Cu2InAlSe4 [I-4]
functional: WC
volume of the conventional unit cell: 368.7 Å³
number of formula units Z: 2
volume per atom: 23.04 Å³

Al<sub>2</sub>SeSCl<sub>2</sub> [P-1, triclinic]
functional: r2SCAN+D3(BJ)
unit cell volume: 299.6 Å³
number of formula units Z: 2

Cs2LiAlCl6 [P-3m1]
functional: GGA-PBEsol
unit-cell volume: 264.2 Å³
number of formula units Z: 1

Ba2MgAgAu4Zn4 [C2/m]
functional: HSE
volume of the unit cell (24 atoms): 547.2 Å³
volume per atom: 22.80 Å³

RbAg<sub>2</sub>SbS<sub>4</sub> [P3<sub>2</sub>21, trigonal]
functional: vdW-DF2
cell volume V (24 atoms): 713.8 Å³

gallium(II) sulfide [R3m, rhombohedral]
functional: HSE06+D3
unit cell volume (hexagonal axes, Z = 6): 249.7 Å³

ScRh3O6 [Cmmm]
functional: r²SCAN
conventional cell volume (Z = 2): 221.2 Å³
volume per atom: 11.06 Å³

Mg<sub>4</sub>CdGeS<sub>4</sub>Te<sub>2</sub> [Cm, monoclinic]
functional: GGA-PBEsol
cell volume V (Z = 2): 497.6 Å³

Mn<sub>2</sub>HgSeTe<sub>2</sub> [Cm, monoclinic]
functional: HSE12s
remark: not the ground state
volume of the unit cell (12 atoms): 379.8 Å³

MgHg<sub>3</sub>SeTe<sub>3</sub> [Pmm2, orthorhombic]
functional: GGA-PBEsol
unit cell volume: 260.3 Å³
number of formula units Z: 1
volume per atom: 32.54 Å³

Y<sub>2</sub>Co<sub>3</sub>RuP<sub>4</sub> [C222, orthorhombic]
functional: GGA-PBEsol
unit-cell volume: 276.0 Å³
number of formula units Z: 2

TiTaIrPtGe2 [Pmc21]
functional: HSE
unit cell volume: 184.4 Å³
number of atoms in the cell: 12

HfTi2O6 [C2/m]
functional: r2SCAN+rVV10
volume of the conventional unit cell: 440.6 Å³
number of atoms in the cell: 36

Ca<sub>2</sub>MoN<sub>3</sub> [C2/m, monoclinic]
functional: GGA-PBE
volume of the conventional unit cell (Z = 4): 403.4 Å³
volume per atom: 16.81 Å³

Cd<sub>6</sub>OTe<sub>5</sub> [P3m1, trigonal]
functional: GGA-PBEsol
unit cell volume (Z = 1): 373.5 Å³
volume per atom: 31.13 Å³

TaNbAl6 [C2/m]
functional: DFT-LDA
unit cell volume: 243.1 Å³
number of formula units Z: 2

Nb<sub>3</sub>Al<sub>5</sub> [Cmmm, orthorhombic]
functional: PET-OMAD-S (machine-learned potential)
unit cell volume: 257.8 Å³
number of atoms in the cell: 16

Sc<sub>5</sub>Ir<sub>4</sub>Zn [P4/mmm, tetragonal]
functional: r²SCAN
cell volume V (Z = 1): 169.0 Å³

NiAs-type NbS [P63/mmc]
functional: r²SCAN
unit cell volume: 62.42 Å³
number of formula units Z: 2

LiHfRhPb [F-43m, cubic]
functional: rVV10
unit cell volume: 285.4 Å³
number of atoms in the cell: 16
volume per atom: 17.84 Å³

NbTc2Sb [Fm-3m]
functional: r²SCAN
conventional cell volume: 259.2 Å³
number of atoms in the cell: 16
volume per atom: 16.20 Å³

Cd2ZnS2Se [Imm2]
functional: GGA-PBEsol
unit-cell volume: 285.0 Å³
number of formula units Z: 2

sphalerite zinc telluride
functional: PBE+U+D3(BJ)
unit cell volume: 226.7 Å³
number of atoms in the cell: 8
volume per atom: 28.33 Å³

Li<sub>6</sub>NO<sub>5</sub>I [F-43m, cubic]
functional: WC
unit cell volume: 566.6 Å³
number of atoms in the cell: 52

SrBiO<sub>2</sub>Cl [Cmcm, orthorhombic]
functional: GGA-PBEsol
volume of the conventional unit cell (Z = 4): 391.8 Å³

CdInSbSe [R3m, rhombohedral]
functional: SevenNet-l3i5 (machine-learned potential)
unit cell volume (hexagonal axes, 12 atoms): 403.6 Å³
volume per atom: 33.64 Å³

GdTa<sub>3</sub>O<sub>9</sub> [P2<sub>1</sub>/m, monoclinic]
functional: r²SCAN
volume of the conventional unit cell (Z = 2): 326.8 Å³

potassium tetrafluoroaluminate [P4/mbm, tetragonal]
functional: r2SCAN+rVV10
unit cell volume: 152.9 Å³
number of atoms in the cell: 12

HfMn<sub>6</sub>Ge<sub>6</sub> [P6/mmm, hexagonal]
functional: r²SCAN
unit cell volume (13 atoms): 182.7 Å³

CuAlTe2 [I-42d]
functional: GGA-PBEsol
unit cell volume (16 atoms): 429.4 Å³
volume per atom: 26.84 Å³

ZrTiSe<sub>2</sub>Te<sub>2</sub> [Pm, monoclinic]
functional: PBE+D3(BJ)
volume of the unit cell: 147.2 Å³
number of formula units Z: 1

Li2ZnSnSe2Te2 [C2]
functional: DFT-LDA
conventional cell volume (Z = 2): 417.5 Å³